- trigonal BaGe4O9 [P321], aluminum at the germanium position (Al(Ge)), Wyckoff position 1a (0, 0, 0): r2SCAN with HSE06 band edges E(−/0) - E_VBM 1.71 eV, E_CBM - E(−/0) 3.49 eV
- Ca2TiWO6 [P-1]: r2SCAN+U G 69.7 GPa, modulus of elasticity in tension 186 GPa, Poisson coefficient 0.33, density 5.79 g cm⁻³, hydrostatic bulk modulus 181 GPa, universal elastic anisotropy index 1.5
- tetragonal Zr3Pt5 [P4/mmm]: r2SCAN meta-GGA zirconium 4d density of states at the Fermi energy per eV per zirconium atom 0.47, platinum 5d density of states at the Fermi energy per eV per platinum atom 0.15
- CsOsWO6 [Imma]: r2SCAN shifted to the HSE06 gap a-axis refractive index at 589 nm 3.73, refractive index n along [010] at λ = 589 nm 2.56, nc(589 nm) 2.76